| compound | symmetry | theory | result |
|---|---|---|---|
| NbW3 intermetallic | P4/mmm, tetragonal | MACE-MPA-0 (machine-learned potential) | volume of the conventional unit cell 66.05 Å³; number of atoms in the cell 4 |
| Zr3NbB8 (zirconium niobium boride) | P6/mmm, hexagonal | DFT-PBE | volume of the conventional unit cell (Z = 1) 120.1 Å³; volume per atom 10.01 Å³ |
| SnGe (tin germanide) | P3m1, trigonal | PET-MAD-S 1.6 (machine-learned potential) | volume of the conventional unit cell 175.8 Å³; number of formula units Z 3 |
| Fe2Pt3Ni3 intermetallic | P-4m2, tetragonal | EAM (force field) | volume of the conventional unit cell 97.38 Å³; number of atoms in the cell 8 |
| Fe2CoPdNi4 intermetallic | Pmmm, orthorhombic | DFT-PBEsol | volume of the conventional unit cell (Z = 1) 89.53 Å³ |
| CdZn2Se2S | Cc, monoclinic | DFT-PBEsol | volume of the conventional unit cell 552.6 Å³; number of atoms in the cell 24 |
| In8N7As | Fmm2, orthorhombic | PET-OMat-S (machine-learned potential) | volume of the conventional unit cell 1113 Å³; number of atoms in the cell 64 |
| PdNb2Te6 (palladium niobium telluride) | C2/m, monoclinic | vdW-DF3-opt2 | volume of the conventional unit cell 484.2 Å³; number of formula units Z 2 |
| La4N3F | Cmmm, orthorhombic | DFT-r2SCAN | volume of the conventional unit cell (Z = 2) 292.6 Å³ |
| InSr2VO6 (indium strontium vanadium oxide) | P4/mmm, tetragonal | PET-MAD-S 1.6 (machine-learned potential) | volume of the conventional unit cell 128.1 Å³; number of formula units Z 1 |
| CsBr2 (cesium bromide) | C2/m, monoclinic | DFT-PBEsol | volume of the conventional unit cell 515.9 Å³; number of formula units Z 4; volume per atom 42.99 Å³ |
| GeTeS | P2_1/c, monoclinic | r2SCAN+rVV10 | volume of the conventional unit cell 357.0 Å³; number of formula units Z 4 |
| RhPtAu2Bi6 | P21/c | r2SCAN+rVV10 | volume of the conventional unit cell (20 atoms) 498.2 Å³ |
| La3Y2TaN6 (lanthanum yttrium tantalum nitride) | C2/m, monoclinic | DFT-r2SCAN | volume of the conventional unit cell (24 atoms) 365.8 Å³; volume per atom 15.24 Å³ |
| beta-tin | - | PET-OMat-S (machine-learned potential) | volume of the conventional unit cell (4 atoms) 113.9 Å³; volume per atom 28.47 Å³ |
| SrTiSn2Si2 (strontium titanium tin silicide) | Amm2, orthorhombic | DFT-PBE | volume of the conventional unit cell (12 atoms) 279.3 Å³; volume per atom 23.27 Å³ |
| CaBe2(NH3)2F6 | P-3, trigonal | r2SCAN+rVV10 | volume of the conventional unit cell 158.8 Å³; number of formula units Z 1; volume per atom 9.340 Å³ |
| FeCoNi2B4 | Pmm2 | DFT-PBE | volume of the conventional unit cell 63.95 Å³; number of atoms in the cell 8 |
| Cs2TlBiBr6 (cesium thallium bismuth bromide) | Fm-3m, cubic | r2SCAN+rVV10 | volume of the conventional unit cell 1647 Å³; number of atoms in the cell 40; volume per atom 41.17 Å³ |
| LiCdAuSn intermetallic | F-43m, cubic | PET-OMat-S (machine-learned potential) | volume of the conventional unit cell (16 atoms) 318.7 Å³; volume per atom 19.92 Å³ |
| L12 MnPt3 | Pm-3m | SevenNet-l3i5 (machine-learned potential) | volume of the conventional unit cell (4 atoms) 60.89 Å³; volume per atom 15.22 Å³ |
| silica | I-4, tetragonal | PET-MAD-S 1.6+D3(BJ) (machine-learned potential) | volume of the conventional unit cell (Z = 8) 371.7 Å³ |
| AlB2-type ScB2 | P6/mmm | CHGNet 0.3.0 (machine-learned potential) | volume of the conventional unit cell 30.39 Å³; number of formula units Z 1 |
| strontium pyrovanadate | C2/m, monoclinic | DFT-r2SCAN | volume of the conventional unit cell (Z = 2) 361.7 Å³ |
| HfWSn intermetallic | I4/mmm, tetragonal | PET-MAD-S 1.6 (machine-learned potential) | volume of the conventional unit cell (12 atoms) 239.6 Å³ |
| Ba3Zr2Te7 (barium zirconium telluride) | I4/mmm, tetragonal | r2SCAN+D3(BJ)-ATM | volume of the conventional unit cell 894.3 Å³; number of atoms in the cell 24 |
| Co23Rh24CdAs24 (cobalt rhodium cadmium arsenide) | Pm, monoclinic | DFT-r2SCAN | volume of the conventional unit cell 943.2 Å³; number of atoms in the cell 72 |
| Ac2Cu intermetallic | I4/mmm, tetragonal | DFT-PBE | volume of the conventional unit cell 201.9 Å³; number of formula units Z 2 |
| LaCuOS | P4/nmm | DFT-r2SCAN | volume of the conventional unit cell (8 atoms) 135.2 Å³ |
| rock-salt zirconium carbide | Fm-3m, cubic | DFT-PBE | volume of the conventional unit cell 104.5 Å³; number of atoms in the cell 8; volume per atom 13.07 Å³ |
| Cs2InAlBr2Cl4 | I4/mmm, tetragonal | DFT-PBEsol | volume of the conventional unit cell 627.9 Å³; number of formula units Z 2; volume per atom 31.40 Å³ |
| V8W5 intermetallic | R-3m, rhombohedral | DFT-r2SCAN | volume of the conventional unit cell (hexagonal axes, 39 atoms) 562.4 Å³; volume per atom 14.42 Å³ |